| Formula | Space group | Theory | Result |
|---|---|---|---|
| W2Cr3Fe | Amm2 | r²SCAN+rVV10 | conventional cell volume (Z = 2) 154.9 Å³ |
| Y2AsO2 | I4/mmm | SCAN+rVV10 | conventional cell volume 179.9 Å³; number of formula units Z 2 |
| Cs3AuGe4 | Pmmn | DFT (r2SCAN) | unit cell volume 589.1 Å³; number of atoms in the cell 16 |
| Ta5Ni | P4/mmm | DFT (PBEsol) | conventional cell volume 98.86 Å³; number of formula units Z 1; volume per atom 16.48 Å³ |
| Th2HfTe3S3 | P-62m | r²SCAN+rVV10 | volume of the unit cell 220.5 Å³; number of formula units Z 1 |
| ZrSSe | P63mc | LDA+SOC | conventional cell volume (Z = 2) 132.6 Å³ |
| Ni2Pt8Cu | C2/m | DFT (r2SCAN) | unit cell volume 314.4 Å³; number of atoms in the cell 22 |
| CaAg5Ga | I-4m2 | LAK | cell volume (Z = 2) 294.4 Å³ |
| MoCuO4 | Cmmm | MACE-MPA-0 (machine-learned potential) | unit cell volume (12 atoms) 142.8 Å³; volume per atom 11.90 Å³ |
| In2GaAl2N5 | R3m | DFT (r2SCAN) | unit cell volume (hexagonal axes) 378.4 Å³; number of formula units Z 3; volume per atom 12.61 Å³ |
| Na2SiN2 | Ibam | hybrid DFT (HSE06) | cell volume V 248.6 Å³; number of atoms in the cell 20 |
| Ti5TaAl2C4 | P-3m1 | DFT (r2SCAN) | volume of the unit cell 153.8 Å³; number of formula units Z 1; volume per atom 12.81 Å³ |